1. Pt3V (P63/mmc): GGA-PBEsol (remark: doubtful: two programs disagree under PBEsol) magnetic moment per formula unit 0.10 μB
2. RbAlBr4 (Pnma): r²SCAN magnetic moment per formula unit 0.00 μB
3. GeMoO4 (I41md): r²SCAN+U magnetic moment per formula unit 2.00 μB
4. Rh2Ru3Ni (P-62m): GGA-PBEsol magnetic moment per formula unit 0.00 μB
5. Mn2NiF6 (R3): PBE+U magnetic moment per formula unit 2.00 μB
6. BePtMn (P63/mmc): r²SCAN magnetic moment per formula unit 0.00 μB
7. SnSr2 (Pnma): optB88-vdW magnetic moment per formula unit 0.00 μB
8. Pt3Ni2Mn (Cmmm): r²SCAN magnetic moment per formula unit 2.38 μB
9. Dy2Pd2Cd (P4/mbm): DFT-LDA (remark: other calculations of this phase find no net moment) magnetic moment per formula unit 9.40 μB
10. GaOF (Pmmn): r²SCAN+rVV10 magnetic moment per formula unit 0.00 μB
11. RbTe2O6 (P63mc): r²SCAN magnetic moment per formula unit 0.00 μB
12. RbCuO (I4/mmm): r²SCAN magnetic moment per formula unit 0.00 μB
13. ZrInNiS3 (P21/m): r²SCAN magnetic moment per formula unit 0.00 μB
14. MgZn3Te4 (I-42m): HSE magnetic moment per formula unit 0.00 μB
15. IrNi2Fe2 (Pmmm): r²SCAN magnetic moment per formula unit 4.91 μB
16. Ca2Sr2Ba2H7Cl4F (Pccm): r²SCAN magnetic moment per formula unit 0.00 μB
17. Th2BaRaO6 (Imm2): HSE magnetic moment per formula unit 0.00 μB
18. Co2CrW (P4/mmm): r²SCAN magnetic moment per formula unit 0.00 μB
19. AlLaKF7 (C2/m): r²SCANh magnetic moment per formula unit 0.00 μB
20. RhFe2Sc8 (C2/m): r²SCAN magnetic moment per formula unit 0.00 μB
21. Rh2Te (I4/mmm): r²SCAN magnetic moment per formula unit 0.00 μB
22. Ti2TaPoP6O24 (R3): r²SCANh (remark: the magnetic order is undecided) magnetic moment per formula unit 0.00 μB
23. HgPdF6 (R-3): r²SCAN+rVV10 magnetic moment per formula unit 0.00 μB
24. ThCl2F2 (Immm): r²SCAN+rVV10 magnetic moment per formula unit 0.00 μB